At the PBEsol+DMFT level, RhCo2Ru2Al5 [#123] shows an electronic heat capacity coefficient γ of 11.41 mJ/(mol K²).
At the PBEsol+DMFT level, a (110)-oriented TiFeCoGa surface [#216] (6.1 Å thick film) shows an electronic heat capacity coefficient γ of 21.332 mJ/(mol K²).
According to PBEsol+DMFT, VIn3Ga [R-3m] has an electronic heat capacity coefficient γ of 18.945 mJ/(mol K²).
At the PBEsol+DMFT level, a (10-10)-oriented Nb2FeGa3 surface [#194] (8.7 Å thick film) shows an electronic heat capacity coefficient γ of 14.346 mJ/(mol K²).
According to PBEsol+DMFT, NbCrB2 [#6] has an electronic heat capacity coefficient γ of 6.116 mJ/(mol K²).
At the PBEsol+DMFT level, Ti2V2CN3 [#65] (+2.4% [001] uniaxial strain) shows an electronic heat capacity coefficient γ of 13.576 mJ/(mol K²).
At the PBEsol+DMFT level, CoMn3 [#129] shows an electronic heat capacity coefficient γ of 22.024 mJ/(mol K²).
According to PBEsol+DMFT, Ca2CoPdZn [#44] has an electronic heat capacity coefficient γ of 12.495 mJ/(mol K²).
At the PBEsol+DMFT level, WC-type MoN [P-6m2] shows an electronic heat capacity coefficient γ of 3.024 mJ/(mol K²).
According to PBEsol+DMFT, TiPt2CoGe2 [#187] (external pressure of 9 GPa) has an electronic heat capacity coefficient γ of 21.588 mJ/(mol K²).
According to PBEsol+DMFT, ZrTiCu [#129] has an electronic heat capacity coefficient γ of 4.794 mJ/(mol K²).
At the PBEsol+DMFT level, Mg2RuIrZn2 [Amm2] (1 + 1 superlattice) shows an electronic heat capacity coefficient γ of 17.022 mJ/(mol K²).
At the PBEsol+DMFT level, Zr2PdAg3In2 [P-4m2] shows an electronic heat capacity coefficient γ of 5.096 mJ/(mol K²).
According to PBEsol+DMFT, FePSe [Immm] (on the lattice of TiPSe) has an electronic heat capacity coefficient γ of 14.520 mJ/(mol K²).
According to PBEsol+DMFT, HfNb3CN3 [#38] has an electronic heat capacity coefficient γ of 5.840 mJ/(mol K²).
According to PBEsol+DMFT, TaFe2In [Fm-3m] has an electronic heat capacity coefficient γ of 2.728 mJ/(mol K²).
At the PBEsol+DMFT level, Ca2Ni3As [#166] (lattice fixed to that of Ca2Rh3As) shows an electronic heat capacity coefficient γ of 11.874 mJ/(mol K²).
At the PBEsol+DMFT level, WPd2Ag [#123] shows an electronic heat capacity coefficient γ of 4.608 mJ/(mol K²).
According to PBEsol+DMFT, MoPtGa [#65] (+2% [100] uniaxial strain) has an electronic heat capacity coefficient γ of 4.854 mJ/(mol K²).
At the PBEsol+DMFT level, the (11-20) surface of LaIrNi2 [R3m] (4.2 Å film) shows an electronic heat capacity coefficient γ of 20.984 mJ/(mol K²).
According to PBEsol+DMFT, VW3CN3 [#38] (lattice fixed to that of NbW3CN3) has an electronic heat capacity coefficient γ of 9.432 mJ/(mol K²).
According to PBEsol+DMFT, Ba2Rh2Zn [#166] has an electronic heat capacity coefficient γ of 9.255 mJ/(mol K²).
According to PBEsol+DMFT, Mo3PtS7Te [#156] has an electronic heat capacity coefficient γ of 8.29 mJ/(mol K²).
At the PBEsol+DMFT level, Nb5Mn [#123] shows an electronic heat capacity coefficient γ of 15.102 mJ/(mol K²).
At the PBEsol+DMFT level, Al9NiPt5 [#146] shows an electronic heat capacity coefficient γ of 7.05 mJ/(mol K²).
At the PBEsol+DMFT level, the (110) surface of Ta4Mn [I4/m] (5.1 Å film) shows an electronic heat capacity coefficient γ of 16.580 mJ/(mol K²).
According to PBEsol+DMFT, YNiIn [#189] has an electronic heat capacity coefficient γ of 7.458 mJ/(mol K²).
According to PBEsol+DMFT, WNiGa [#189] has an electronic heat capacity coefficient γ of 8.319 mJ/(mol K²).
According to PBEsol+DMFT, YRu2Cd3 [#191] (external pressure of 20 GPa) has an electronic heat capacity coefficient γ of 17.262 mJ/(mol K²).
At the PBEsol+DMFT level, VSiO2 [#166] shows an electronic heat capacity coefficient γ of 11.168 mJ/(mol K²).
According to PBEsol+DMFT, PtNiTe4 [#12] has an electronic heat capacity coefficient γ of 7.182 mJ/(mol K²).
According to PBEsol+DMFT, WRh2 [#63] has an electronic heat capacity coefficient γ of 6.240 mJ/(mol K²).